Calculated properties

We ran SevenNet-0 (machine-learned potential) on FeAl2B2 in P4/mbm and found that its lowest optical phonon at the zone centre (negative if imaginary) is 163.2 cm⁻¹.

We ran r2SCAN meta-GGA on the 119Sn Mössbauer parameters of Sc3PtIn3Sn2 in P-62m, hexagonal and found that its isomer shift against CaSnO3 or SnO2 (Sn) is 1.74 mm/s, its quadrupole splitting (Sn) is 1.03 mm/s, its field gradient Vzz (Sn) is -12.4 ×10²¹ V/m² and its field gradient's asymmetry (Sn) is 0.00.

When Cu2FeSc3O7 in R3m, rhombohedral is calculated with r2SCAN+U, the volume is 12.2 Å³ per atom.

We ran MEAM (force field) on Ni5Cu7 in P3m1, trigonal and found that its volume is 11.4 Å³ per atom.

When Al_Ti⁰ in TiPd4Al3 in R-3m, rhombohedral (32-atom cell, from the pure elements) is calculated with r2SCAN meta-GGA, the defect formation energy is -0.41 eV.

When Si_i in α-Al2O3 in R-3c, rhombohedral (in the growth that favours it most) is calculated with r2SCAN with HSE06 band edges, the formation energy with Fermi level at valence band top (charge +4) is -9.68 eV, the formation energy with Fermi level at valence band top (charge -1) is 19.16 eV, the formation energy with Fermi level at valence band top (charge -2) is 25.34 eV, the formation energy with Fermi level at valence band top (charge -3) is 34.03 eV and the formation energy with Fermi level at valence band top (charge -4) is 41.51 eV.

When PbBi2Po2S2 in R-3m is calculated with r2SCAN+rVV10, the distance to the next valence band is 0.42 eV.

We ran r2SCAN meta-GGA on the Os3Ta–a-Al2O3 interface (remark: a learned potential made the glass) and found that its work function of the parted electrode is 4.33 eV and its unrelaxed work of separation is 2.58 J/m².

We ran DFT-LDA on Sc2Au2CdCu in I4/mmm, tetragonal (remark: doubtful: it includes the strain energy of another functional's geometry) and found that its energy of formation is -0.58 eV per atom.

When KNa2Zn2F7 in I4/mmm, tetragonal is calculated with r2SCAN meta-GGA, the electrons per atom (filled shells, K 3p) is 6.0, the band centre from the valence band top (filled shells, K 3p) is -11.02 eV, the electrons per atom (filled shells, Zn 3d) is 10, the band centre from the valence band top (filled shells, Zn 3d) is -3.20 eV, the electrons per atom (filled shells, F 2p) is 5.8 and the band centre from the valence band top (filled shells, F 2p) is -2.70 eV.

When NaLiMnS2 in Cm, monoclinic is calculated with GGA-PBEsol, the energy of formation is -0.99 eV per atom.

We ran r2SCAN meta-GGA on LaYGaSn in Amm2, orthorhombic and found that its energy of formation is -0.81 eV per atom.

We ran revPBE0 on gamma-TeO2 (-3.6% uniaxial strain along [100], other dimensions held) and found that its calculated band gap is 4.98 eV. When unstrained TeO2 (P41212) is measured, the optical gap is 3.5 eV.

When I-Cu2MoS4 in I-42m is calculated with r2SCAN+rVV10, the electron density of states mass is 1.9 m_e, the effective density of conduction states at 300 K is 6.3e+19 per cm³, the distance to the next conduction band is 0.06 eV, the hole mass is 1.2 m_e, the hole density of states mass is 1.8 m_e and the effective density of valence states at 300 K is 6.2e+19 per cm³.

We ran PBEsol+DMFT on Mn2Pt3Zn in P-3m1 (on the lattice of Mn2Co3Zn) and found that its calculated band gap is 0.00 eV.

We ran r2SCAN meta-GGA on V4Mn5Si in P4/mmm, tetragonal and found that its mean Bader charge (V) is 0.61 e, its mean Bader charge (Mn) is -0.39 e and its mean Bader charge (Si) is -0.48 e.